First-principles data

Calculations on a vacancy of Ga next to a vacancy of P in zinc-blende GaP (F-43m) with DFT-HSE06 (remark: shallow levels aren't counted) yield a highest stable charge of 2 e.

Calculations on a F substitutional on N adjacent to a Ga vacancy in α-GaN with DFT-HSE06 (remark: shallow levels aren't counted) yield a highest stable charge of 2 e and a lowest stable charge of -1 e.

Calculations on a Hf substitutional on Ga adjacent to a Li substitutional on Ga in monoclinic Ga₂O₃ with DFT-HSE06 (remark: shallow levels aren't counted) yield a highest stable charge of 2 e and a lowest stable charge of -1 e.

With DFT-HSE06, we obtain for P on Ge's site next to interstitial O in zinc-blende SiGe (F-43m) (an ordered alloy) (remark: shallow levels aren't counted) a highest stable charge of 1 e and a lowest stable charge of -1 e.